| compound | space group | theory | result |
|---|---|---|---|
| BiCu2VO6 | P-1 | r²SCAN+U | Cu-projected spin moment magnitude from a calculation with spin-orbit coupling 0.69 μ_B |
| monoclinic BaH₄I₂O₁₀·2H₂O | C2/c, #15 | r²SCAN | ΔEf -0.95 eV atom⁻¹ |
| NiAu2GaO6 | C2/c | r²SCAN+U | square root of the a-axis mean-square displacement of Ga at 298 K 0.067 Å; root-mean-square displacement of gallium atoms along b at 298 K 0.072 Å; rms displacement of Ga along c at 298 K 0.073 Å; square root of the a-axis mean-square displacement of O at 298 K 0.070 Å; root-mean-square displacement of oxygen atoms along b at 298 K 0.073 Å; rms displacement of O along c at 298 K 0.090 Å |
| Sr2Cu6As3 | P-62m | r²SCAN | PDOS(EF) of strontium 4d orbitals per eV per atom of Sr 0.24; PDOS(EF) of copper 3d orbitals per eV per atom of Cu 0.10; PDOS(EF) of arsenic 4s orbitals per eV per atom of As 0.003; PDOS(EF) of arsenic 4p orbitals per eV per atom of As 0.27 |